{"compound": "BaV2H2", "space_group": "#164", "method": "GGA-PBEsol", "frequency of the lowest Γ-point optical mode (negative values denote imaginary frequencies) [1/cm]": -244.0}
{"compound": "BiMnSe2Br", "space_group": "#12", "method": "r2SCAN+rVV10", "average volume per atom [Å^3/atom]": 25.6}
{"compound": "K2LaBiTe4", "space_group": "#10", "method": "a calculation of effective masses (r2SCAN on HSE06's structure, without spin-orbit coupling)", "electron effective mass in the lightest direction [m_e]": 0.16, "maximum directional electron effective mass [m_e]": 0.88, "electron density-of-states effective mass [m_e]": 0.58, "energy separation to the next conduction band at the CBM [eV]": 0.88, "minimum interband spacing to the next-higher band over near-edge electron states [eV]": 0.63, "absolute CBM offset between spin channels [eV]": 0.00}
{"compound": "K6Ni5Mn6O23", "space_group": "#1", "method": "r2SCAN+U", "density ρ [g/cm^3]": 3.98}